Simulation summary

With LDA, we obtain for Ba2SrIn2 in P-3m1 a volume of 38.7 Å³ per atom. With r2SCAN, we obtain for ScMn4Ga8 in I4/mmm, No. 139 a density of 6.95 g/cm³, an energy above competing phases of 58 meV/atom, a cohesive energy of 3.30 eV/atom and a states at Fermi level of 0.46 per eV per atom. Calculations on cubic ZnS(110) with an Al(110) overlayer with r2SCAN+rVV10 with HSE06 band edges (remark: this method failed a lab check: a barrier's change between two metals on one substrate) yield an electron barrier of 1.20 eV and a hole barrier of 2.21 eV. Experimentally, Al on ZnS has a Schottky barrier for electrons of 0.8 eV (300 K, vacuum cleaved, photoresponse). Calculations on YIrH5 in Immm, No. 71 with r2SCAN yield a mean Bader charge (Y) of 2.06 e, a mean Bader charge (Ir) of -0.29 e and a mean Bader charge (H) of -0.35 e. With r2SCAN, we obtain for Ta7Nb2 in P-3m1, No. 164 a states at Fermi level with spin-orbit coupling of 1.27 per eV per atom and a cohesive energy with spin-orbit coupling of 7.26 eV/atom. With r2SCAN, we obtain for TiIrPt2 in P4/mmm, No. 123 an energy of formation of -0.86 eV per atom. Calculations on an amorphous solid of 48.0% SiO2, 52.0% PbO by moles with r2SCAN+rVV10 (remark: a learned potential made the glass; this method failed its lab check; its conductivities tend to be low) yield a Allen-Feldman thermal conductivity at 300 K of 0.399 W/(m K) and a thermal diffusivity at 300 K of 0.221 mm²/s. Calculations on monoclinic silicon pyrophosphate in P21/c, No. 14 with r2SCAN yield a mean phonon frequency (Si) of 504 cm-1, a mean phonon frequency (P) of 675 cm-1 and a mean phonon frequency (O) of 576 cm-1. Calculations on Zn3BeSe4 in I-42m, No. 121 with r2SCAN yield a mean on site force constant (Zn) of 103 N/m, a mean on site force constant (Be) of 108 N/m and a mean on site force constant (Se) of 148 N/m. With r2SCAN+U+rVV10, we obtain for RbLiCrCl6 in C2 an energy above hull of 127 meV/atom and a density of 2.43 g/cm³. Calculations on Ti3Ni2 in P4/mmm with PBEsol yield a volume of 13.8 Å³ per atom. Calculations on Nb3I7Cl in P3m1, No. 156 with r2SCAN+rVV10 yield an energy of formation of -0.76 eV per atom. With r2SCAN+rVV10 with HSE06 band edges, we obtain for the SnO2(100)/MgSiN2(100) heterojunction a valence offset (film less substrate) of -1.03 eV and a conduction offset (film less substrate) of -3.77 eV. With r2SCAN+U, we obtain for Ca2VO4 in Pbam, No. 55 an energy of formation of -3.02 eV per atom. Calculations on the junction between InAs0.375P0.625 and In0.875Al0.0625Ga0.0625P, pseudomorphic on InP(001) with HSE06 + SOC yield an electron barrier from the first layer into the second of 0.259 eV, a hole barrier from the first layer into the second of 0.241 eV, a computed first layer's gap of 0.956 eV and a computed second layer's gap of 1.456 eV. With r2SCAN+rVV10 with HSE06 band edges, we obtain for Fm-3m SrF2(110) on P4/nmm LaOF(100), fit 2 a valence offset (film less substrate) of -2.94 eV and a conduction offset (film less substrate) of -0.268 eV. With r2SCAN+rVV10, we obtain for C9H6N3O7Tb in P-1, No. 2 (remark: 4f levels left out) a computed band gap of 2.39 eV. Calculations on MgSn2Bi in P21/m, No. 11 with r2SCAN+rVV10 yield an interband ε2 (3 eV) of 12 and an interband ε2 (5 eV) of 4.5. With r2SCAN+U, we obtain for La2Cu2O5 in P42/m a Curie Weiss temperature of -107 K. With r2SCAN, we obtain for P2SeO7 in Pa-3, No. 205 an electron density of states mass of 4.0 m_e, an effective density of conduction states at 300 K of 2e+20 per cm³, a distance to the next conduction band of 0.00 eV, a hole mass of 5.9 m_e, a hole density of states mass of 20 m_e and an effective density of valence states at 300 K of 2.2e+21 per cm³. With isotropic Eliashberg theory in r2SCAN, we obtain for TiHS in P-6m2, No. 187 a superconducting temperature by isotropic Eliashberg theory in r2SCAN of 10.8 K. Calculations on Fr4PdSi2O7 in P-1 with r2SCAN yield a mean electron mass of 4.00 electron masses. With r2SCAN, we obtain for SrMgRuGa2 in P4/mmm an absorption of a small sphere in water (400 to 700 nm) of 10 μm²/μm³ and an absorption of a small sphere in water (700 to 1350 nm) of 3.0 μm²/μm³. With r2SCAN+U, we obtain for InMoF6 in R-3, No. 148 a nearest neighbours (Mo–F) of 2.07 Å and a nearest neighbours (In–F) of 2.08 Å. Calculations on Sn3Si7 in I-4m2 (at 1 GPa) with r2SCAN yield a change in volume of -1.301 %. Calculations on La2RuIr3P4 in P-4m2, No. 115 with r2SCAN yield a bulk modulus of 180 GPa. Calculations on KLi(NH2)2 in Pnma, No. 62 with r2SCAN+rVV10 yield a nearest neighbours (N–H) of 1.02 Å, a nearest neighbours (Li–N) of 2.05 Å and a nearest neighbours (K–N) of 2.78 Å. With r2SCAN, we obtain for La4CrOS6 in Cm, No. 8 (remark: has imaginary modes; without LO-TO splitting) a top optical phonon of 377 cm⁻¹. Calculations on Ca5Ga2As6 in Pbam, No. 55 with r2SCAN + SOC (remark: The undoped crystal's own electrons and holes change the coefficient by 10 μV/K or more up to 10¹⁹ per cm³ at 600 K and up to 10²⁰ at 900 K, and the second set's often at heavier doping and lower temperature too. Those values, of which some even have their sign reversed, hang on the gap, and on giving electrons and holes the same relaxation time. r2SCAN usually makes a gap too narrow. HSE06 gives these bands a gap of 0.69 eV) yield a undoped Seebeck coefficient (600 K) of -72 μV/K and a undoped Seebeck coefficient (900 K) of -46 μV/K. With r2SCAN with HSE06 band edges, we obtain for La replacing Ca in CaSi(BO3)2 in R-3, No. 148 a zero phonon line (hole capture at charge 0) of 6.52 eV, a relaxation energy (hole capture at charge 0) of 1.99 eV, a mean phonon energy (hole capture at charge 0) of 95 meV, a lower bound on the Huang Rhys factor (hole capture at charge 0) of 20.9, a classical barrier to nonradiative capture (hole capture at charge 0) of 2.57 eV and an emission peak if radiative (hole capture at charge 0) of 4.53 eV. With r2SCAN+rVV10 shifted to the HSE06 gap, we obtain for Cs3HF2 in I4/mmm, No. 139 a refractive index at long wavelengths of 1.61, an electronic permittivity of 2.60, a refractive index at 589 nm of 1.64, a birefringence at long wavelengths of 0.010, a birefringence at 589 nm of 0.014 and a Abbe number of 32. Calculations on KIn(CO3)2 in R-3, No. 148 with r2SCAN yield a rms displacement at 298 K (O, c) of 0.143 Å and a rms displacement at 298 K (O, perpendicular to c) of 0.106 Å.